First-principles data

LAK run on K2SrP6 in P-6m2 finished: cell volume V = 243.6 Å³, number of formula units Z = 1, volume per atom = 27.07 Å³